Calculations on anhydrous copper nitroprusside (CuFeN$_{6}$OC$_{5}$) with hybrid DFT (HSE06) yield a calculated direct band gap of 3.93 eV.

With DFT (PBEsol), we obtain for Ta2Nb2C5 in Cm (-2.4% biaxial strain in the (001) plane) a D(E) averaged from about 0.2 eV below to about 0.2 eV above E$_{F}$ of 0.391 states/eV per atom, a strain-induced change in total energy of 26.89 meV atom⁻¹ and a mean biaxial stress (tension positive) of -15.15 GPa.

Calculations on C$_{20}$H$_{8}$Se$_{2}$ in P2$_{1}$/c with r2SCAN+D3(BJ)-ATM yield an E$_{f}$ of 0.0 eV per atom.

With LAK, we obtain for Mg2Pd5PtB in I4mm (remark: doubtful: it includes the strain energy of another functional's geometry) a mixing energy relative to Mg$_{2}$Pt$_{6}$B and Mg$_{2}$Pd$_{6}$B in the Fm$\bar{3}$m structure of -17.21 meV atom⁻¹.